DFT results

- TiAl7 in Fm-3m: HSEsol volume of the unit cell (Z = 4) 504.9 Å³
- Ti8H9 in Fm-3m: r2SCAN volume of the unit cell (Z = 4) 641.9 Å³
- Zn2Br3Cl in Pmm2: r2SCAN+rVV10 volume of the unit cell 161.4 Å³, number of formula units Z 1
- Hf4PtCu in P4/mmm: r2SCAN volume of the unit cell 113.8 Å³, number of formula units Z 1, volume per atom 18.97 Å³
- FeNi2 in I4/mmm: SevenNet-l3i5 (machine-learned potential) volume of the unit cell (Z = 2) 68.21 Å³, volume per atom 11.37 Å³
- BaBi4O6Br2 in I4/mmm: r2SCAN+rVV10 volume of the unit cell 508.3 Å³, number of atoms in the cell 26, volume per atom 19.55 Å³
- RbLuTi2O6 in Amm2: PBEsol+U volume of the unit cell (20 atoms) 238.4 Å³
- PdAu in R-3m: PET-OMAD-S (machine-learned potential) volume of the unit cell (hexagonal axes) 94.16 Å³, number of atoms in the cell 6
- CsLi2SbI6 in R-3: r2SCAN+rVV10 volume of the unit cell (hexagonal axes, Z = 3) 1312 Å³
- 3R-Lu2CCl2: rVV10 (remark: doubtful: it relaxed to a cell whose proportions differ from the given one's by over 8%) volume of the unit cell (hexagonal axes, Z = 3) 306.8 Å³
- AlGaSe5 in I-4: r2SCAN+D3(BJ)-ATM volume of the unit cell 342.6 Å³, number of formula units Z 2
- ScNb3C2P2 in P3m1: vdW-DF3-opt1 volume of the unit cell (Z = 1) 110.1 Å³
- YMnCoGe2 in I-4m2: PBEsol volume of the unit cell 157.9 Å³, number of atoms in the cell 10
- Ga2SiS in I-42d: r2SCAN volume of the unit cell (Z = 4) 344.2 Å³, volume per atom 21.51 Å³
- In3Al5N8 in Cm: PBEsol volume of the unit cell 390.5 Å³, number of formula units Z 2, volume per atom 12.20 Å³
- AsP3 in Pm: vdW-DF3-opt2 volume of the unit cell 81.72 Å³, number of atoms in the cell 4
- CuAl2Se4 in Fd-3m: PBEsol volume of the unit cell (Z = 8) 1131 Å³
- Cd2Te3I2Br2 in P-3m1: r2SCAN+D4 volume of the unit cell 304.0 Å³, number of atoms in the cell 9
- CdZnS2 in P-4m2: Stillinger-Weber (force field) volume of the unit cell 88.63 Å³, number of formula units Z 1
- anglesite (lead(II) sulfate) in Pnma: PBE+D3 (remark: D3 may have made this false) volume of the unit cell 330.7 Å³, number of formula units Z 4
- GaAl3NAs3 in P3m1: GFN1-xTB (tight binding) volume of the unit cell 157.1 Å³, number of atoms in the cell 8, volume per atom 19.64 Å³
- NdCuSi in P63/mmc: PBE volume of the unit cell 122.5 Å³, number of formula units Z 2, volume per atom 20.42 Å³
- Ni2CuPb in I4/mmm: r2SCAN volume of the unit cell 109.8 Å³, number of formula units Z 2
- Pb4CdS3Se2 in I4mm: PBEsol volume of the unit cell (Z = 2) 513.0 Å³